{"formula": "monoclinic HgTlCsSe2", "sg": "#13", "xc": "r²SCAN+rVV10", "centroid of the occupied Hg 5d PDOS (E_VBM = 0) [eV]": -7.07, "n(Se 4p) per atom summed over filled states": 4.8, "centroid of the occupied Se 4p PDOS (E_VBM = 0) [eV]": -1.82}
{"formula": "rhombohedral CrRbF6", "sg": "#148", "xc": "r²SCAN+rVV10", "highest spin magnetic moment among all atomic sites [Bohr magnetons]": 0.906}
{"formula": "orthorhombic Sn2InBiTe5", "sg": "#36", "xc": "r²SCAN+rVV10", "avg. Bader charge (Bi) [e]": 0.81, "avg. Bader charge (In) [e]": 0.77, "avg. Bader charge (Sn) [e]": 0.70, "avg. Bader charge (Te) [e]": -0.60}
{"formula": "monoclinic PdNi3Zr2HfAs4", "sg": "#6", "xc": "r2SCAN", "Hf 5d projected DOS at the Fermi level (states/eV per Hf atom)": 0.19, "Zr 4d projected DOS at the Fermi level (states/eV per Zr atom)": 0.21, "Ni 3d projected DOS at the Fermi level (states/eV per Ni atom)": 0.17, "Pd 4d projected DOS at the Fermi level (states/eV per Pd atom)": 0.067, "As 4s projected DOS at the Fermi level (states/eV per As atom)": 0.005, "As 4p projected DOS at the Fermi level (states/eV per As atom)": 0.068}
{"formula": "Ta4Ni3PtB4", "sg": "Pm", "case": "(102) surface, no spin", "xc": "r2SCAN", "surface energy per unit area [J m⁻²]": 3.39}
{"formula": "hexagonal RuMg4Y9", "sg": "#194", "case": "ruthenium-99 Mössbauer spectra", "xc": "r2SCAN", "Ru IS vs. Ru metal [mm/s]": 0.31, "Ru quadrupole coupling constant [mm/s]": 0.82, "principal EFG component Vzz at the Ru site [×10²¹ V/m²]": 10.6, "ruthenium electric field gradient (EFG) asymmetry parameter": 0.00}
{"formula": "orthorhombic VK2O2F3", "sg": "#62", "case": "(100)-oriented surface, a half-occupied layer of F termination above KF, from the bulk band edges", "xc": "r2SCAN", "surface ionisation energy [eV]": 6.34}
{"formula": "γ-PbCsI3", "case": "-2.4% [100] uniaxial strain, lateral dimensions fixed", "xc": "CHGNet 0.3.0+D3(BJ) (machine-learned potential)", "lowest zone-center optical phonon frequency (negative if imaginary) [1/cm]": 14.05}